* melt-quenched amorphous Co₆₄Zr₁₇Fe₇B₁₂ (at.%): r2SCAN (remark: a learned potential made the glass) density ρ 7.962 g cm⁻³, formation energy relative to the pure elements -0.066 eV atom⁻¹
* orthorhombic ScSe₃Y [Pnma]: r2SCAN density ρ 5.07 g cm⁻³, formation energy with respect to competing phases 23 meV per atom, atomization energy per atom 5.21 eV atom⁻¹
* glassy (Al₂O₃)₀.₃₉₉(TiO₂)₀.₄₀₆(HfO₂)₀.₁₉₆: r²SCAN+rVV10 (remark: a learned potential made the glass) density ρ 4.57 g cm⁻³
* tetragonal Hg₂Os₂Zr₃ [P4/mmm]: r2SCAN density ρ 12.83 g cm⁻³, formation energy with respect to competing phases 33 meV per atom, atomization energy per atom 5.26 eV atom⁻¹, DOS(EF) 0.52 per eV per atom
* trigonal CaI₆MgPb [P312]: r²SCAN+rVV10 density ρ 4.84 g cm⁻³, formation energy with respect to competing phases 11 meV per atom, atomization energy per atom 3.02 eV atom⁻¹
* triclinic BiIn₂O₅ [P1]: r²SCAN+rVV10 density ρ 7.96 g cm⁻³, atomization energy per atom 4.32 eV atom⁻¹
* hexagonal La₆RhSb₂ [P6̄2m]: r²SCAN+rVV10 density ρ 7.04 g cm⁻³
* Ba4AgP [P2/m]: r2SCAN density ρ 3.723 g cm⁻³, avg. NN distance rNN 3.198 Å, lattice constant a 7.915 Å, b 4.693 Å, lattice parameter c 8.264 Å, lattice parameter β (conventional cell) 90.52 deg
* glassy (HfO₂)₀.₅₈₄(SiO₂)₀.₂₉₂(La₂O₃)₀.₁₂₄: r²SCAN+rVV10 (remark: a learned potential made the glass) density ρ 6.952 g cm⁻³, tensile modulus 104.493 GPa, average cation coordination 5.957, bond length (mean) 2.141 Å, formation energy relative to the pure elements -3.553 eV atom⁻¹
* glassy Si₀.₅₃B₀.₃₃Zr₀.₁₄O₀.₉₇₆N₀.₅₇₃: r²SCAN+rVV10 (remark: a learned potential made the glass) density ρ 2.815 g cm⁻³, tensile modulus 93.977 GPa, average cation coordination 3.870, bond length (mean) 1.703 Å, formation energy relative to the pure elements -2.153 eV atom⁻¹
* rhombohedral AsSSc₂ [R3̄m]: r2SCAN density ρ 4.272 g cm⁻³, avg. NN distance rNN 2.672 Å, lattice constant a 3.786 Å, lattice parameter c 18.50 Å, average distance between As and its 6 nearest neighbours 2.680 Å
* orthorhombic BeTe₂Zn [Pca2₁]: r²SCAN+rVV10 density ρ 5.46 g cm⁻³, formation energy with respect to competing phases 8 meV per atom, atomization energy per atom 3.13 eV atom⁻¹
* ZnP4 [P41212]: r2SCAN density ρ 3.43 g cm⁻³
* La4AlSbN [Cmcm]: r²SCAN+rVV10 density ρ 5.84 g cm⁻³
* tetragonal InRu₃Ta₂ [P4/mmm]: r2SCAN density ρ 13.5 g cm⁻³
* monoclinic ordered NaLiZnSe₁.₅S₀.₅ [Cm]: PBEsol density ρ 3.842 g cm⁻³, avg. NN distance rNN 2.527 Å, lattice constant a 15.60 Å, b 4.057 Å, lattice parameter c 7.027 Å, lattice parameter β (conventional cell) 116.7 deg
* TiFeRu2 [Fm-3m]: r2SCAN density ρ 9.21 g cm⁻³, formation energy with respect to competing phases 43 meV per atom, atomization energy per atom 5.86 eV atom⁻¹, DOS(EF) 0.80 per eV per atom
* glassy Ge₄₀As₁₇Se₄₃ (at.%): r²SCAN+rVV10 (remark: a learned potential made the glass) density ρ 4.70 g cm⁻³
* monoclinic AuFeSe₃Zn [Cm]: r²SCAN+rVV10 density ρ 6.62 g cm⁻³, formation energy with respect to competing phases 97 meV per atom, atomization energy per atom 3.44 eV atom⁻¹
* rhombohedral AgPd [R3̄m]: r2SCAN density ρ 11.14 g cm⁻³, formation energy with respect to competing phases 38 meV per atom, atomization energy per atom 3.52 eV atom⁻¹, DOS(EF) 0.59 per eV per atom
* rhombohedral As₁₃Cu₃Ge₃K₄Zn₄ [R3]: r2SCAN density ρ 5.06 g cm⁻³, formation energy with respect to competing phases 68 meV per atom, atomization energy per atom 2.86 eV atom⁻¹, DOS(EF) 0.02 per eV per atom
* cubic Mn₈SiV₇ [Pm3̄m]: r2SCAN density ρ 6.50 g cm⁻³, formation energy with respect to competing phases 10 meV per atom, atomization energy per atom 4.22 eV atom⁻¹, DOS(EF) 0.46 per eV per atom
* triclinic Cr₂S₅Sn₂ [P1̄]: r²SCAN+rVV10 density ρ 4.48 g cm⁻³, formation energy with respect to competing phases 100 meV per atom, atomization energy per atom 4.03 eV atom⁻¹
* amorphous Ta61Ti26Al13 oxide: r²SCAN+rVV10 (remark: a learned potential made the glass) density ρ 6.283 g cm⁻³, tensile modulus 92.174 GPa, average cation coordination 5.321, bond length (mean) 1.924 Å, formation energy relative to the pure elements -3.095 eV atom⁻¹